Calculated properties

Zn2SeTe [P-4m2] by Stillinger-Weber (force field) → cell volume V 102.6 Å³, number of atoms in the cell 4
CH4N2Te [P21/c] by r2SCAN+D3(BJ) → conventional cell volume 457.9 Å³, number of formula units Z 4
Al2Cu4Y3 [C2/m] by r²SCAN → cell volume V (Z = 2) 342.6 Å³
AlGa5N6 [C222] by r²SCAN → cell volume (24 atoms) 269.1 Å³
ZnK4P2 [R-3m] by PBEsol → volume of the unit cell (hexagonal axes, Z = 3) 698.1 Å³
NiCoMo2 [P4/mmm] by PBEsol (remark: doubtful) → unit cell volume (Z = 1) 51.40 Å³
Mn2WB [I4/mcm] by r²SCAN → volume of the unit cell 409.0 Å³, number of atoms in the cell 32
TlInO2(OH)2 [P21/c] by HSE06+D3 → cell volume V (16 atoms) 165.9 Å³